{"compound": "MgIn2Sc3Cu6", "space_group": "Immm, orthorhombic", "method": "HSE", "unit-cell volume (Z = 2) [Å³]": 394.7, "volume per atom [Å³]": 16.45}
{"compound": "TiW", "space_group": "Pm-3m, cubic", "method": "GGA-PBE", "volume of the unit cell (2 atoms) [Å³]": 32.10}
{"compound": "Na2LiFeF6", "space_group": "Fm-3m, cubic", "method": "r²SCAN+U", "conventional cell volume (40 atoms) [Å³]": 462.8}
{"compound": "InAl3N3Sb", "space_group": "Cm, monoclinic", "method": "GGA-PBEsol", "volume of the unit cell (16 atoms) [Å³]": 251.5}
{"compound": "RuIn2", "space_group": "P4/mmm", "method": "r²SCAN", "conventional cell volume (3 atoms) [Å³]": 63.17}
{"compound": "Ni4CoAl5", "space_group": "P4/mmm, tetragonal", "method": "r²SCAN+rVV10", "unit cell volume [Å³]": 115.7, "number of formula units Z": 1}
{"compound": "LaAu3In4", "space_group": "P4/nmm, tetragonal", "method": "r²SCAN", "unit cell volume (16 atoms) [Å³]": 381.9, "volume per atom [Å³]": 23.87}
{"compound": "B2 AuZn", "method": "GGA-PBEsol", "unit cell volume (2 atoms) [Å³]": 30.62}
{"compound": "ZrTiSiGe", "space_group": "Pmmm, orthorhombic", "method": "GGA-PBEsol", "cell volume V [Å³]": 65.93, "number of formula units Z": 1}
{"compound": "Mg2Cd2SeTe3", "space_group": "Amm2, orthorhombic", "method": "LDA", "unit cell volume [Å³]": 501.6, "number of formula units Z": 2}
{"compound": "gamma-Ba4Ta2O9", "space_group": "P6_3/m, hexagonal", "method": "r²SCAN", "unit cell volume [Å³]": 531.6, "number of atoms in the cell": 30}
{"compound": "Er4Pd3Cu", "space_group": "Im-3m", "method": "r²SCAN", "unit cell volume (16 atoms) [Å³]": 325.6}
{"compound": "MgLa2O4", "space_group": "I4/mmm, tetragonal", "method": "GGA-PBEsol", "unit cell volume (Z = 2) [Å³]": 186.2}
{"compound": "Hf2Zn", "space_group": "I4/mmm, tetragonal", "method": "r²SCAN+rVV10", "cell volume (Z = 2) [Å³]": 115.8, "volume per atom [Å³]": 19.30}
{"compound": "SbAsS2F2", "space_group": "Pmn2_1, orthorhombic", "method": "SCAN+rVV10", "unit cell volume [Å³]": 207.9, "number of formula units Z": 2}
{"compound": "Sn", "space_group": "Cmcm, orthorhombic", "method": "r²SCAN", "unit cell volume (24 atoms) [Å³]": 915.1}